Simulation summary

r²SCAN predicts that Ca2Ni3PtSb4 (P-4m2) has a Re(ε) at 633 nm of -2.9 and an imaginary part of the relative permittivity at 633 nm of 9.6.
r²SCAN gives Li7Pb2 (P-3m1) a Re(ε) at 633 nm of -5.9 and an imaginary part of the relative permittivity at 633 nm of 13.
r²SCAN gives LaNiAsO (P4/nmm) a Re(ε) at 633 nm of 6.0 and an imaginary part of the relative permittivity at 633 nm of 6.1.
r²SCAN gives Sc6CuAu5 (Cmmm) a Re(ε) at 633 nm of -3.4 and an imaginary part of the relative permittivity at 633 nm of 6.1.
r²SCAN gives Ca2Au3Ga4Bi (P-4m2) a Re(ε) at 633 nm of -7.8 and an imaginary part of the relative permittivity at 633 nm of 19.
r²SCAN predicts that La2Ni4GaAs3 (P-4m2) has a Re(ε) at 633 nm of 5.0 and an imaginary part of the relative permittivity at 633 nm of 14.
r²SCAN predicts that ScMgPt2 (Cmmm) has a Re(ε) at 633 nm of -11 and an imaginary part of the relative permittivity at 633 nm of 12.
r²SCAN predicts that VRu5Ga4 (P4/mmm) has a Re(ε) at 633 nm of 4.3 and an imaginary part of the relative permittivity at 633 nm of 19.
r²SCAN gives PdAgAu4 (C2/m) a Re(ε) at 633 nm of -9.5 and an imaginary part of the relative permittivity at 633 nm of 12.
r²SCAN predicts that Pd8Cu2Au3 (P2/m) has a Re(ε) at 633 nm of -8.6 and an imaginary part of the relative permittivity at 633 nm of 19.
r²SCAN predicts that ScPt2In (Cmcm) has a Re(ε) at 633 nm of -5.3 and an imaginary part of the relative permittivity at 633 nm of 12.
r²SCAN predicts that MgAgGa6 (Cmmm) has a Re(ε) at 633 nm of -46 and an imaginary part of the relative permittivity at 633 nm of 19.